Calculated properties

## (10-11) Co3Cu2 surface [R-3m], 6.4 Å film
PBEsol+DMFT results
Sommerfeld coefficient γ: 119.10 mJ/(mol K²)